Task: estimate the r2SCAN result for a (110)-oriented O1 Sc2 Zr1 surface in No. 65 (terminated by a half layer of Zr over Sc).
Answer: tensile surface stress averaged over directions 1.0 N/m

Task: estimate the r2SCAN result for a (010)-oriented B3 Ge1 surface in No. 74 (terminated by a half layer of Ge over Ge).
Answer: tensile surface stress averaged over directions 2.3 N/m

Task: estimate the r2SCAN result for the (001) surface of Zn3Al5 in P4/mmm (ending in half a plane of Zn over Zn and Al).
Answer: tensile surface stress averaged over directions -0.2 N/m

Task: estimate the r2SCAN+rVV10 result for a (11-20)-oriented ordered HgTe<sub>0.2</sub>Se<sub>0.8</sub> surface in No. 156 (terminated by Hg<sub>5</sub>TeSe<sub>4</sub> over Hg<sub>5</sub>TeSe<sub>4</sub>).
Answer: tensile surface stress averaged over directions 0.3 N/m

Q: What does r2SCAN give for a (100)-oriented B1 titanium(IV) carbide surface (terminated by TiC over TiC)?
A: The tensile surface stress averaged over directions is 3.8 N/m.

Q: What does r2SCAN give for a (211)-oriented Ba1 P4 Pd2 surface in No. 139 (terminated by PdP over P)?
A: The tensile surface stress averaged over directions is -0.4 N/m.

Q: What does r2SCAN+rVV10 give for a (20-1)-oriented S2 Se3 Sn4 surface in No. 12 (terminated by Se over Sn)?
A: The tensile surface stress averaged over directions is 0.7 N/m.

Q: What does r2SCAN give for the (001) surface of RbNbO3 in P-1 (ending in half a plane of Rb over Rb and O)?
A: The tensile surface stress averaged over directions is 0.0 N/m.

Task: estimate the r2SCAN result for the (001) surface of Ba2Ca3Mg2 in Cmmm (ending in half a plane of CaMg2 over Ba2Ca2).
Answer: tensile surface stress averaged over directions 0.3 N/m

Task: estimate the r2SCAN result for a (01-12)-oriented Cr3 N2 surface in No. 167 (terminated by Cr over N).
Answer: tensile surface stress averaged over directions 1.1 N/m

Q: What does r2SCAN give for a (001)-oriented La1 Rh2 Si2 surface in No. 139 (terminated by a half layer of La over Si)?
A: The tensile surface stress averaged over directions is 1.1 N/m.

Task: estimate the r2SCAN result for a (010)-oriented Ca3 N2 Sn3 Sr4 surface in No. 65 (terminated by Sn over Sr).
Answer: tensile surface stress averaged over directions -0.2 N/m